First-principles data

With r²SCAN, we obtain for ThFe5Al7 (Imm2) an average energy of a set of vacancies of 1.88 eV.

Calculations on Ca3Zr2TaN6 (C2/m) with r²SCAN yield a calcium 3d density of states at the Fermi energy per eV per calcium atom of 0.16, a zirconium 4d density of states at the Fermi energy per eV per zirconium atom of 0.31, a tantalum 5d density of states at the Fermi energy per eV per tantalum atom of 0.34 and a nitrogen 2p density of states at the Fermi energy per eV per nitrogen atom of 0.056.

Calculations on SrMgZnGe2 (I-4m2) with r²SCAN yield a G-modulus of 36.9 GPa, a Young's modulus of 90.9 GPa, a Poisson's ratio of 0.23, a ρ of 4.94 g/cm3, an inverse volume compressibility of 56.4 GPa and a universal elastic anisotropy (A_U) of 0.11.

With r2SCAN+rVV10 with HSE06 band edges, we obtain for Zn vacancy in AgCuZnSnTe4 (I-4) (in the growth that favours it most) (remark: further charges may be stable) an E_form at the VBM (q = -1) of 1.17 eV and an E_form at the VBM (q = -2) of 1.29 eV.

With r2SCAN+rVV10, we obtain for Fm-3m ZrO2 (111) covered by Fd-3m C (110) a shortest interfacial contact distance of 1.41 angstrom.

Calculations on Tl4NpTe4 (C2/m) with r2SCAN+rVV10 yield an E_above_hull of 31 meV per atom, a crystal binding energy relative to isolated atoms of 3.31 eV/atom, a ρ of 8.19 g/cm3 and a formation energy per atom including spin-orbit coupling of -0.557 eV/atom.

Calculations on LaAu (Pnma) with AM05 yield an E_form of -0.77 eV/atom.

With RPA+ on HSE06's orbitals, we obtain for interstitial Be (Be(i)) diffusion in silicon nitride (Si3N4) (β-phase, q=+2) (remark: this method missed its lab check) a migration barrier along [0 0 1] of 0.12 eV.

Calculations on Al2RuGa3 (R-3m) with HSE12 yield a near-Fermi-level density of states (DOS, window half-width ≈ 0.2 eV) of 0.355 states/eV per atom.

Calculations on Hf2GeAs (R-3m) with r²SCAN yield an unscreened intraband plasma energy of 5.37 eV, a lowest of the three principal unscreened plasma energies of 5.26 eV, a lowest plasmon excitation energy of 18.96 eV, a solar absorptance of an opaque sample of 51 %, a daylight transmittance of a 10 nm film of 27 % and an energy width ΔE of the hyperbolic window of 0.00 eV.

With r²SCAN, we obtain for Ti2WSi2 (P4/mbm) a resistivity ρ at 300 K of 31.6 uOhm cm.

Calculations on PbHg3S2Se2 (Fmm2) with HSE yield an average electron effective mass of 0.49 m0.